First-principles data

With r2SCAN meta-GGA, we obtain for VMn4Co10Si5 (R-3m, rhombohedral) a second-order elastic constant C11 of 425 GPa, a second-order elastic constant C12 of 151 GPa, a second-order elastic constant C13 of 125 GPa, a second-order elastic constant C33 of 454 GPa, a second-order elastic constant C44 of 112 GPa and a second-order elastic constant C14 of -35.0 GPa.
Calculations on AgZn6In (Pmm2) with r2SCAN meta-GGA yield a second-order elastic constant C44 of 28.1 GPa and a second-order elastic constant C66 of 18.4 GPa.
Calculations on Zr2FeCo2 (Immm, orthorhombic) with r2SCAN meta-GGA yield a second-order elastic constant C44 of 30.6 GPa, a second-order elastic constant C55 of 34.8 GPa and a second-order elastic constant C66 of 59.2 GPa.
With r2SCAN meta-GGA, we obtain for KNaS2O7 (P-1) a second-order elastic constant C44 of 10.0 GPa, a second-order elastic constant C55 of 11.4 GPa, a second-order elastic constant C66 of 8.7 GPa, a second-order elastic constant C14 of -0.4 GPa, a second-order elastic constant C15 of -0.2 GPa and a second-order elastic constant C16 of -1.2 GPa.
With r2SCAN meta-GGA, we obtain for Y2AgZn3Al4 (P-4m2) a second-order elastic constant C11 of 138 GPa, a second-order elastic constant C12 of 45.5 GPa, a second-order elastic constant C13 of 70.9 GPa, a second-order elastic constant C33 of 129 GPa, a second-order elastic constant C44 of 56.5 GPa and a second-order elastic constant C66 of 52.4 GPa.
Calculations on Bi6MnTe10 (R-3m, rhombohedral) with r2SCAN+rVV10 yield a second-order elastic constant C11 of 70.2 GPa, a second-order elastic constant C12 of 21.4 GPa, a second-order elastic constant C13 of 19.4 GPa, a second-order elastic constant C33 of 34.8 GPa, a second-order elastic constant C44 of 19.5 GPa and a second-order elastic constant C14 of -8.6 GPa.
Calculations on BaSr8Ca4 (I4/m) with r2SCAN meta-GGA yield a second-order elastic constant C16 of -4.1 GPa.
Calculations on CsNaTiO3 (Cmcm) with r2SCAN meta-GGA yield a second-order elastic constant C11 of 142 GPa, a second-order elastic constant C12 of 28.8 GPa, a second-order elastic constant C13 of 21.9 GPa, a second-order elastic constant C22 of 68.1 GPa, a second-order elastic constant C23 of 37.9 GPa and a second-order elastic constant C33 of 222 GPa.
Calculations on TmPdGe (Imm2) with r2SCAN meta-GGA yield a second-order elastic constant C44 of 45.7 GPa, a second-order elastic constant C55 of 60.7 GPa and a second-order elastic constant C66 of 44.8 GPa.
Calculations on SrPt2S4 (P21/m, monoclinic) with r2SCAN meta-GGA yield a second-order elastic constant C11 of 85.9 GPa, a second-order elastic constant C12 of 47.7 GPa, a second-order elastic constant C13 of 45.9 GPa, a second-order elastic constant C22 of 115 GPa, a second-order elastic constant C23 of 36.7 GPa and a second-order elastic constant C33 of 70.6 GPa.
Calculations on Sr3Ga3Al8 (Immm, orthorhombic) with r2SCAN meta-GGA yield a second-order elastic constant C44 of 34.1 GPa, a second-order elastic constant C55 of 36.2 GPa and a second-order elastic constant C66 of 38.8 GPa.
Calculations on LaWGe3 (P63/mmc, hexagonal) with r2SCAN meta-GGA yield a second-order elastic constant C11 of 229 GPa, a second-order elastic constant C12 of 77.1 GPa, a second-order elastic constant C13 of 65.3 GPa, a second-order elastic constant C33 of 222 GPa and a second-order elastic constant C44 of 76.9 GPa.
With r2SCAN meta-GGA, we obtain for Ca3In3Ga (C2/m, monoclinic) a second-order elastic constant C46 of 1.9 GPa.
Calculations on BaAgW2O8 (P-1) with r2SCAN meta-GGA yield a second-order elastic constant C44 of 33.6 GPa, a second-order elastic constant C55 of 36.5 GPa, a second-order elastic constant C66 of 45.2 GPa, a second-order elastic constant C14 of 13.7 GPa, a second-order elastic constant C15 of -16.9 GPa and a second-order elastic constant C16 of -9.7 GPa.
With r2SCAN meta-GGA, we obtain for Sc2PdZn (P4/mmm) a second-order elastic constant C11 of 163 GPa, a second-order elastic constant C12 of 56.7 GPa, a second-order elastic constant C13 of 80.4 GPa, a second-order elastic constant C33 of 145 GPa, a second-order elastic constant C44 of 59.7 GPa and a second-order elastic constant C66 of 30.4 GPa.
Calculations on C5H4O3N2 (Cmc21, orthorhombic) with r2SCAN+rVV10 (remark: elastically unstable) yield a second-order elastic constant C11 of 28.7 GPa, a second-order elastic constant C12 of 6.4 GPa, a second-order elastic constant C13 of 3.0 GPa, a second-order elastic constant C22 of 96.4 GPa, a second-order elastic constant C23 of 11.3 GPa and a second-order elastic constant C33 of 84.2 GPa.
Calculations on Na5NpO6 (C2/m, monoclinic) with r2SCAN meta-GGA yield a second-order elastic constant C44 of 30.9 GPa, a second-order elastic constant C55 of 39.8 GPa, a second-order elastic constant C66 of 40.7 GPa, a second-order elastic constant C15 of 11.8 GPa, a second-order elastic constant C25 of -1.6 GPa and a second-order elastic constant C35 of 4.8 GPa.
With r2SCAN meta-GGA, we obtain for Zn2Ti2SnO7 (Cmcm, orthorhombic) a second-order elastic constant C11 of 142 GPa, a second-order elastic constant C12 of 67.8 GPa, a second-order elastic constant C13 of 70.6 GPa, a second-order elastic constant C22 of 72.8 GPa, a second-order elastic constant C23 of 24.8 GPa and a second-order elastic constant C33 of 137 GPa.
With r2SCAN meta-GGA, we obtain for Pd6Cu5Zn (Cmmm, orthorhombic) a second-order elastic constant C44 of 103 GPa, a second-order elastic constant C55 of 103 GPa and a second-order elastic constant C66 of 21.7 GPa.
Calculations on Rb2W3O9(TeO3) (P31c, trigonal) with r2SCAN meta-GGA yield a second-order elastic constant C11 of 163 GPa, a second-order elastic constant C12 of 65.4 GPa, a second-order elastic constant C13 of 24.5 GPa, a second-order elastic constant C33 of 54.7 GPa, a second-order elastic constant C44 of 12.9 GPa and a second-order elastic constant C15 of 3.1 GPa.
Calculations on Ni2RhIr (Cm, monoclinic) with r2SCAN meta-GGA yield a second-order elastic constant C46 of 30.3 GPa.
With r2SCAN meta-GGA, we obtain for VRu2Rh (P4/mmm, tetragonal) a second-order elastic constant C11 of 422 GPa, a second-order elastic constant C12 of 233 GPa, a second-order elastic constant C13 of 232 GPa, a second-order elastic constant C33 of 414 GPa, a second-order elastic constant C44 of 221 GPa and a second-order elastic constant C66 of 199 GPa.
With r2SCAN+U, we obtain for CaCr4(PO4)4 (P1, triclinic) a second-order elastic constant C11 of 131 GPa, a second-order elastic constant C12 of 28.0 GPa, a second-order elastic constant C13 of 47.4 GPa, a second-order elastic constant C22 of 202 GPa, a second-order elastic constant C23 of 42.3 GPa and a second-order elastic constant C33 of 183 GPa.
With r2SCAN+rVV10, we obtain for Sr5Br8Cl2 (P4/n, tetragonal) a second-order elastic constant C11 of 60.3 GPa, a second-order elastic constant C12 of 24.9 GPa, a second-order elastic constant C13 of 20.3 GPa, a second-order elastic constant C33 of 38.8 GPa, a second-order elastic constant C44 of 15.6 GPa and a second-order elastic constant C66 of 18.7 GPa.